DFT results

formula	symmetry	system	method	remark	result
In3GeO6	Cmc21	-	r2SCAN+SOC	The undoped crystal's own electrons and holes change the coefficient by 10 μV/K or more up to 10²¹ per cm³ at 300 K, up to 10²¹ at 600 K and up to 10²¹ at 900 K, and the second set's often at heavier doping and lower temperature too. Those values, of which some even have their sign reversed, hang on the overlap, and on giving electrons and holes the same relaxation time. r2SCAN can close a real gap. HSE06 gives these bands no gap	intrinsic c-axis thermopower at room temperature -2 uV/K; intrinsic c-axis thermopower at 600 K -4 uV/K; intrinsic c-axis thermopower at 900 K -5 uV/K
ordered CuAlSe1.5S0.5	C2, no. 5	F-for-Se substitution (FSe), 2a site (0, 0.73, 0), most favorable growth conditions for the defect	r2SCAN with HSE06 band edges	-	formation energy at the VBM for charge state +1 0.90 eV; formation energy at the VBM for charge state -1 4.63 eV
GaBe2CuSe4	I-42m, no. 121	-	DFT-r2SCAN	-	heat capacity per unit mass at room temperature 0.380 kJ/(kg K)
Sr2Pt4AgGa3	P-4m2	-	DFT-r2SCAN	-	bare Drude plasma energy 3.84 eV; lowest principal unscreened plasma frequency 3.65 eV; lowest plasmon energy ħω_pl 12.50 eV; −ε_1/ε_2 at 633 nm 0.48; absorptance averaged over the solar spectrum in the opaque limit 37 %; luminous transmittance of a 10 nm thick film 33 %
TaScO4	I-4m2, no. 119	-	DFT (LDA)	-	lowest optical-branch frequency at the BZ center (negative for an imaginary mode) 113.2 cm⁻¹
Mo2Zn3O9	P21/m, no. 11	-	DFT-r2SCAN	-	STH level depth 0.92 eV; hole self-trapping energy 0.36 eV
FeMnB2	Pmn21, no. 31	-	DFT-r2SCAN	-	plasma frequency ω_p 4.04 eV; rms electron group velocity at E_F 3.51 ×10⁵ m/s; bulk resistivity × electron mean free path 11.7 ×10⁻¹⁶ Ω m²; smallest principal plasma frequency 3.23 eV; largest principal value of ω_p 5.09 eV; figure of merit ρλ along the optimal transport axis 7.74 ×10⁻¹⁶ Ω m²
C2H6OSe	P-1, no. 2	-	r2SCAN+rVV10	-	convex hull distance ΔE_hull 243 meV/atom; E_coh 3.70 eV per atom; crystal density 2.20 g/cm³
ZnMgSrF6	P-31c, no. 163	H at an interstitial site (H_{i})	DFT-HSE06	-	(1+/1−) level relative to the valence band maximum 5.53 eV; (1+/1−) level's depth below the conduction band minimum 2.33 eV
PdBaF5	C2/c, no. 15	-	r2SCAN shifted to the HSE06 gap	-	n_∞ 2.00; ε_∞ 3.98; index of refraction at 589 nm 2.26; long-wavelength refractive-index anisotropy 0.776; birefringence Δn at 589 nm 1.320; direct optical absorption onset E_onset at 1 μm⁻¹ 3.00 eV
K2Ni(CO3)2·4H2O	P21/c, no. 14	-	DFT-HSE06	-	computed band gap 5.82 eV
LiScCuAl	F-43m	on the lattice of LiScAuAl	MACE-MPA-0 (machine-learned potential)	-	lowest optical-branch frequency at the BZ center (negative for an imaginary mode) 132.2 cm⁻¹
PaSc3Tl3Se8	R-3m, no. 166	-	DFT-HSE06	-	computed direct gap E_g^dir 1.58 eV
Si2CSn	Fmm2, no. 42	-	BEEF-vdW	-	formation energy 0.40 eV per atom
RuCu2Pb2Sr2O8Cl	P4/mmm, no. 123	-	r2SCAN+U	-	net magnetic moment μ 0.00 μ_B/atom
Ag3In2As3O12	C2/c, no. 15	-	DFT-r2SCAN	-	convex hull distance ΔE_hull 0.0 meV/atom; E_coh 4.07 eV per atom; crystal density 6.02 g/cm³